Computed values

Ta3AsS3 in P63/m / r²SCAN / energy above the ground-state hull: 58 meV atom⁻¹ / E_coh: 6.08 eV per atom / Fermi-level density of states: 0.37 per eV per atom / unenhanced Sommerfeld coefficient γ: 6.02 mJ/(mol K²) / crystal density: 8.50 g/cc / formation energy per atom including spin-orbit coupling: -0.988 eV per atom
Y4SiTe2S in P2/m / r²SCAN+rVV10 / energy above the ground-state hull: 13 meV atom⁻¹ / E_coh: 5.45 eV per atom / Fermi-level density of states: 0.36 per eV per atom / unenhanced Sommerfeld coefficient γ: 6.88 mJ/(mol K²) / crystal density: 5.36 g/cc / formation energy per atom including spin-orbit coupling: -1.661 eV per atom
La3Pt4Ga7 in C2/m / r²SCAN / energy above the ground-state hull: 62 meV atom⁻¹ / E_coh: 4.84 eV per atom / Fermi-level density of states: 0.50 per eV per atom / unenhanced Sommerfeld coefficient γ: 16.5 mJ/(mol K²) / crystal density: 10.15 g/cc / formation energy per atom including spin-orbit coupling: -0.943 eV per atom
RhAgSr2O6 in P21/c / r²SCAN / energy above the ground-state hull: 56 meV atom⁻¹ / E_coh: 4.47 eV per atom / Fermi-level density of states: 0.18 per eV per atom / unenhanced Sommerfeld coefficient γ: 4.3 mJ/(mol K²) / crystal density: 6.06 g/cc
Hf2CN in P4/mmm / r²SCAN / energy above the ground-state hull: 12 meV atom⁻¹ / E_coh: 7.84 eV per atom / Fermi-level density of states: 0.21 per eV per atom / unenhanced Sommerfeld coefficient γ: 1.96 mJ/(mol K²) / crystal density: 13.22 g/cc / formation energy per atom including spin-orbit coupling: -1.553 eV per atom
ZnHf2N in Cmcm / r²SCAN / energy above the ground-state hull: 41 meV atom⁻¹ / E_coh: 5.84 eV per atom / Fermi-level density of states: 0.39 per eV per atom / unenhanced Sommerfeld coefficient γ: 3.72 mJ/(mol K²) / crystal density: 12.11 g/cc / formation energy per atom including spin-orbit coupling: -1.093 eV per atom
Mo4W2Ta2Ti in C2/m / r²SCAN / energy above the ground-state hull: 29 meV atom⁻¹ / E_coh: 6.70 eV per atom / Fermi-level density of states: 0.50 per eV per atom / unenhanced Sommerfeld coefficient γ: 10.62 mJ/(mol K²) / crystal density: 13.26 g/cc / formation energy per atom including spin-orbit coupling: -0.134 eV per atom
Sn2RhNiSr in P4/nmm / r²SCAN / energy above the ground-state hull: 0.0 meV atom⁻¹ / E_coh: 4.24 eV per atom / Fermi-level density of states: 0.43 per eV per atom / unenhanced Sommerfeld coefficient γ: 5.10 mJ/(mol K²) / crystal density: 7.60 g/cc / formation energy per atom including spin-orbit coupling: -0.560 eV per atom
Rh5MoV4 in P4/mmm / r²SCAN / energy above the ground-state hull: 30 meV atom⁻¹ / E_coh: 5.52 eV per atom / Fermi-level density of states: 0.82 per eV per atom / unenhanced Sommerfeld coefficient γ: 19.4 mJ/(mol K²) / crystal density: 9.85 g/cc
YAgIn in P-62m / r²SCAN / energy above the ground-state hull: 0.0 meV atom⁻¹ / E_coh: 3.64 eV per atom / Fermi-level density of states: 0.39 per eV per atom / unenhanced Sommerfeld coefficient γ: 2.76 mJ/(mol K²) / crystal density: 7.45 g/cc
CeTcIrSi2 in I-4m2 / r²SCAN / energy above the ground-state hull: 0.0 meV atom⁻¹ / E_coh: 6.29 eV per atom / Fermi-level density of states: 0.74 per eV per atom / unenhanced Sommerfeld coefficient γ: 8.70 mJ/(mol K²) / crystal density: 9.29 g/cc / formation energy per atom including spin-orbit coupling: -0.949 eV per atom
AuNiAs4 in P21/c / r²SCAN / energy above the ground-state hull: 30 meV atom⁻¹ / E_coh: 3.39 eV per atom / Fermi-level density of states: 0.44 per eV per atom / unenhanced Sommerfeld coefficient γ: 6.24 mJ/(mol K²) / crystal density: 8.58 g/cc / formation energy per atom including spin-orbit coupling: -0.142 eV per atom
AlZn2Pd4Sr in R-3m / r²SCAN / energy above the ground-state hull: 91 meV atom⁻¹ / E_coh: 3.74 eV per atom / Fermi-level density of states: 0.48 per eV per atom / unenhanced Sommerfeld coefficient γ: 9.04 mJ/(mol K²) / crystal density: 7.84 g/cc
IrRh6Sc in Fm-3m / r²SCAN / energy above the ground-state hull: 0.0 meV atom⁻¹ / E_coh: 5.86 eV per atom / Fermi-level density of states: 0.78 per eV per atom / unenhanced Sommerfeld coefficient γ: 14.80 mJ/(mol K²) / crystal density: 12.51 g/cc / formation energy per atom including spin-orbit coupling: -0.395 eV per atom
CuNiTe4 in C2/m / r²SCAN / energy above the ground-state hull: 38 meV atom⁻¹ / E_coh: 3.04 eV per atom / Fermi-level density of states: 0.44 per eV per atom / unenhanced Sommerfeld coefficient γ: 6.18 mJ/(mol K²) / crystal density: 7.40 g/cc / formation energy per atom including spin-orbit coupling: -0.103 eV per atom
Sc3Hf4TiN8 in R-3m / r²SCAN / energy above the ground-state hull: 19 meV atom⁻¹ / E_coh: 7.08 eV per atom / Fermi-level density of states: 0.26 per eV per atom / unenhanced Sommerfeld coefficient γ: 9.9 mJ/(mol K²) / crystal density: 9.31 g/cc / formation energy per atom including spin-orbit coupling: -2.045 eV per atom
Cu2KRb2Br7 in I4/mmm / r²SCAN+rVV10 / energy above the ground-state hull: 20 meV atom⁻¹ / E_coh: 2.97 eV per atom / Fermi-level density of states: 0.21 per eV per atom / unenhanced Sommerfeld coefficient γ: 5.9 mJ/(mol K²) / crystal density: 4.31 g/cc
AlZnAg6 in P-6m2 / r²SCAN / energy above the ground-state hull: 31 meV atom⁻¹ / E_coh: 2.81 eV per atom / Fermi-level density of states: 0.29 per eV per atom / unenhanced Sommerfeld coefficient γ: 5.36 mJ/(mol K²) / crystal density: 9.29 g/cc
Zn2Co5Mn in I4/mmm / r²SCAN / energy above the ground-state hull: 67 meV atom⁻¹ / E_coh: 3.74 eV per atom / Fermi-level density of states: 0.44 per eV per atom / unenhanced Sommerfeld coefficient γ: 8.40 mJ/(mol K²) / crystal density: 8.55 g/cc
BiPd6Ce in P4/mmm / r²SCAN / energy above the ground-state hull: 21 meV atom⁻¹ / E_coh: 4.38 eV per atom / Fermi-level density of states: 0.48 per eV per atom / unenhanced Sommerfeld coefficient γ: 9.04 mJ/(mol K²) / crystal density: 11.76 g/cc / formation energy per atom including spin-orbit coupling: -0.500 eV per atom
AgRh2Mg3 in P4/mmm / r²SCAN / energy above the ground-state hull: 15 meV atom⁻¹ / E_coh: 3.57 eV per atom / Fermi-level density of states: 0.30 per eV per atom / unenhanced Sommerfeld coefficient γ: 4.32 mJ/(mol K²) / crystal density: 6.81 g/cc
ZnFeSc4 in C2/c / r²SCAN / energy above the ground-state hull: 96 meV atom⁻¹ / E_coh: 3.80 eV per atom / Fermi-level density of states: 0.70 per eV per atom / unenhanced Sommerfeld coefficient γ: 9.96 mJ/(mol K²) / crystal density: 4.05 g/cc
AlGa2La3 in P4/mmm / r²SCAN / energy above the ground-state hull: 75 meV atom⁻¹ / E_coh: 4.05 eV per atom / Fermi-level density of states: 0.36 per eV per atom / unenhanced Sommerfeld coefficient γ: 5.16 mJ/(mol K²) / crystal density: 5.95 g/cc
FeHfSi in P-62m / r²SCAN / energy above the ground-state hull: 16 meV atom⁻¹ / E_coh: 5.90 eV per atom / Fermi-level density of states: 0.36 per eV per atom / unenhanced Sommerfeld coefficient γ: 2.58 mJ/(mol K²) / crystal density: 9.82 g/cc / formation energy per atom including spin-orbit coupling: -0.671 eV per atom
YMg3Pt in P21/m / r²SCAN / energy above the ground-state hull: 41 meV atom⁻¹ / E_coh: 3.56 eV per atom / Fermi-level density of states: 0.49 per eV per atom / unenhanced Sommerfeld coefficient γ: 5.75 mJ/(mol K²) / crystal density: 5.34 g/cc / formation energy per atom including spin-orbit coupling: -0.562 eV per atom
RuTiSr2O6 in Fm-3m / r²SCAN / energy above the ground-state hull: 0.0 meV atom⁻¹ / E_coh: 5.93 eV per atom / Fermi-level density of states: 0.20 per eV per atom / unenhanced Sommerfeld coefficient γ: 4.6 mJ/(mol K²) / crystal density: 5.81 g/cc
GaY2 in I4/mcm / r²SCAN / energy above the ground-state hull: 60 meV atom⁻¹ / E_coh: 4.18 eV per atom / Fermi-level density of states: 0.74 per eV per atom / unenhanced Sommerfeld coefficient γ: 5.22 mJ/(mol K²) / crystal density: 5.00 g/cc
GaInNi4La2 in P-3m1 / r²SCAN / energy above the ground-state hull: 72 meV atom⁻¹ / E_coh: 4.38 eV per atom / Fermi-level density of states: 0.68 per eV per atom / unenhanced Sommerfeld coefficient γ: 12.72 mJ/(mol K²) / crystal density: 7.54 g/cc
SnTiSe2 in P-6m2 / r²SCAN / energy above the ground-state hull: 87 meV atom⁻¹ / E_coh: 4.14 eV per atom / Fermi-level density of states: 0.41 per eV per atom / unenhanced Sommerfeld coefficient γ: 3.88 mJ/(mol K²) / crystal density: 5.63 g/cc / formation energy per atom including spin-orbit coupling: -0.883 eV per atom
Ag15Pt in P-6m2 / r²SCAN / energy above the ground-state hull: 7 meV atom⁻¹ / E_coh: 3.05 eV per atom / Fermi-level density of states: 0.28 per eV per atom / unenhanced Sommerfeld coefficient γ: 10.6 mJ/(mol K²) / crystal density: 10.98 g/cc / formation energy per atom including spin-orbit coupling: -0.002 eV per atom
AgBa6I5 in C2/m / r²SCAN+rVV10 / energy above the ground-state hull: 0.0 meV atom⁻¹ / E_coh: 3.34 eV per atom / Fermi-level density of states: 0.52 per eV per atom / unenhanced Sommerfeld coefficient γ: 14.8 mJ/(mol K²) / crystal density: 5.15 g/cc / formation energy per atom including spin-orbit coupling: -1.345 eV per atom
Ta2V3Co in R-3m / r²SCAN / energy above the ground-state hull: 20 meV atom⁻¹ / E_coh: 5.94 eV per atom / Fermi-level density of states: 0.77 per eV per atom / unenhanced Sommerfeld coefficient γ: 10.86 mJ/(mol K²) / crystal density: 11.04 g/cc / formation energy per atom including spin-orbit coupling: -0.169 eV per atom